Computed values

rubidium palladium bromide (Rb4Pd3Br10) [#139] | HSE06 | largest sphere-integrated Pd moment magnitude: 0.85 μ_B
MnFe2Ni [P4/mmm], -0.8% biaxial strain in the (001) plane | vdW-DF-cx (remark: doubtful) | magnetic moment: 0.67 μB/atom
Zr2La2O7 pyrochlore, (111) in-plane biaxial strain of +2.4% | RS-DDH | calculated band-gap energy: 6.12 eV
tantalum niobium oxide (Ta9Nb4O10) [#123] | r2SCAN | volumetric mass density: 11.93 g cm⁻³ | E_compound − E_competing phases: 43 meV per atom | cohesive energy Ec: 7.34 eV atom⁻¹ | N(EF): 0.44 per eV per atom
C18H14O2Se2 [#2] | HSE06+D3 | distance from carbon to the furthest atom in its first coordination sphere: 1.424 Å
LaCu2 intermetallic [#191] | r2SCAN | Vzz at the La nucleus: -0.37 ×10²¹ V/m² | La quadrupolar asymmetry parameter ηQ: 0.00 | La NQCC (absolute value): 1.83 MHz | highest pure quadrupole resonance frequency of lanthanum: 0.393 MHz | Vzz at the Cu nucleus: 5.97 ×10²¹ V/m² | Cu quadrupolar asymmetry parameter ηQ: 0.00
zirconium tantalum silicide (ZrTaSi) [#62] | r2SCAN | magnetic moment: 0.00 μB/atom
Ti5WRu6 intermetallic [#71] | r2SCAN | real part of the relative permittivity at 633 nm: 24 | ε2 at 633 nm: 33
scandium iridium silicide (ScIrSi3) [#107] | r2SCAN | mean Bader basin volume V_Bader of Sc: 11.7 Å3 | mean Bader basin volume V_Bader of Ir: 28.1 Å3 | mean Bader basin volume V_Bader of Si: 13.7 Å3
Bi4LiSb3O14 [#15] | PBEsol | formation energy: -1.48 eV atom⁻¹
FeI3O9 [#173], at 600 kelvin | r2SCAN | phonon frequency at which cumulative κ_lat reaches 50% of the total: 32 cm-1 | phonon frequency at which cumulative κ_lat reaches 90% of the total: 125 cm-1
Ti4B2N [#4] | r2SCAN | magnetic moment: 0.00 μB/atom